Simulation summary

Ca₂K₂Si₂O₇ in P3̄1m, no. 162
functional: r2SCAN meta-GGA
total spin moment: 0.00 μB/formula unit

SrGe₂O₅ in Cmce, no. 64
functional: HSE06 hybrid DFT
magnetic moment: 0.00 μB per formula unit

strontium ruthenium tin oxide (Sr₂RuSnO₆) in I4/m, no. 87
functional: DFT (PBEsol)
remark: another spin order may be lower
total spin moment per formula unit: 2.0 μB

manganese nickel arsenide (MnNi₁₄As) in P4/mmm, no. 123
functional: r2SCAN meta-GGA
magnetic moment per formula unit: 12.50 μB

copper metavanadate in P1̄, no. 2
functional: rMS-RPBEl
total magnetic moment: 1.00 μB per formula unit

Li3NpSe4 in Fmmm
functional: HISS
remark: another spin order may be lower
total spin moment: 2.0 μB/formula unit

potassium yttrium copper phosphide (KYCu₂P₂) in P3̄m1, no. 164
functional: r2SCAN+rVV10
total magnetic moment: 0.00 μB/formula unit

intermetallic LiGaSn in P6₃mc, no. 186
functional: r2SCAN meta-GGA
M_tot: 0.00 μB per formula unit

intermetallic Fe₃Pt₄Ag in P4/mmm, no. 123
functional: r2SCAN meta-GGA
magnetic moment: 11.03 μB/formula unit

CsNb3Sn5 in P6/mmm
functional: r2SCAN+rVV10
total magnetic moment: 0.00 μB per formula unit

lutetium silver telluride (LuAgTe₂) in R3̄m, no. 166
functional: r2SCAN+rVV10
total magnetic moment: 0.00 μB per formula unit

vanadium zirconium sulfide (V₄ZrS₁₀) in P3̄m1, no. 164
functional: r2SCAN+rVV10
remark: another spin order may be lower
net magnetic moment: 4.01 μB/formula unit